Th2AsON (space group Cmme)
functional: HSE06 hybrid DFT
net magnetization: 0.00 μB/atom